{"formula": "CaAlCl₆", "sg": "Fm3̄m, #225", "xc": "r²SCAN", "conventional cell volume (32 atoms) [Å³]": 1006}
{"formula": "CuAu-ordered InGaSb2", "sg": "P-4m2", "xc": "GGA-PBEsol", "conventional cell volume (4 atoms) [Å³]": 126.2, "volume per atom [Å³]": 31.55}
{"formula": "Li4WO5", "sg": "P-1", "xc": "GGA-PBE", "conventional cell volume (Z = 2) [Å³]": 183.4, "volume per atom [Å³]": 9.170}
{"formula": "YPtSb", "sg": "F-43m", "xc": "PET-OMat-S (machine-learned potential)", "conventional cell volume [Å³]": 289.5, "number of atoms in the cell": 12, "volume per atom [Å³]": 24.13}
{"formula": "PbHOBr", "sg": "P6₃mc, #186", "xc": "r²SCAN", "conventional cell volume [Å³]": 162.1, "number of formula units Z": 2, "volume per atom [Å³]": 20.27}
{"formula": "PdNiSi₂", "sg": "Pmm2, #25", "xc": "GGA-PBEsol", "conventional cell volume [Å³]": 50.78, "number of atoms in the cell": 4}
{"formula": "C54-TiSi₂", "xc": "vdW-DF2", "conventional cell volume [Å³]": 362.2, "number of atoms in the cell": 24}
{"formula": "LiCd", "sg": "P-6m2", "xc": "GGA-PBE", "conventional cell volume [Å³]": 39.87, "number of formula units Z": 1, "volume per atom [Å³]": 19.94}
{"formula": "BaBi8O", "sg": "P-3m1", "xc": "r²SCAN", "conventional cell volume (Z = 2) [Å³]": 700.8}
{"formula": "sulvanite Cu3VS4", "sg": "P-43m", "xc": "LDA", "conventional cell volume [Å³]": 144.2, "number of formula units Z": 1}
{"formula": "LuNbO₄", "sg": "P2/c, #13", "xc": "GGA-PBEsol", "conventional cell volume (Z = 2) [Å³]": 140.0}
{"formula": "La₆PS₅", "sg": "C2/m, #12", "xc": "PET-OMat-S (machine-learned potential)", "conventional cell volume [Å³]": 619.1, "number of formula units Z": 2, "volume per atom [Å³]": 25.79}